Sm$_2$SrS$_2$F$_4$ (P4/nmm, No. 129) / DFT-r2SCAN (remark: 4f moments left out) / net spin moment 0.00 μB/atom
Pt$_2$YSi (Cmcm, No. 63) / DFT-r2SCAN / net spin moment 0.00 μB/atom